optB88-vdW predicts that MoReSe6Ta in Cm has a cell volume V of 390.8 Å³ and a number of atoms in the cell of 18.

HSEsol gives GaPt10Sn in P-1 a unit cell volume (Z = 1) of 181.0 Å³.